DFT results

MnRuY [Imma, #74]
functional: r2SCAN with spin–orbit coupling
magnetic anisotropy constant: 2.20 MJ/m³
magnetic anisotropy energy: 0.74 meV per magnetic atom